r²SCAN and HSE06 predicts that tetragonal CaMg2MnS4 (space group I4/mmm) has a static dielectric constant of 22.7.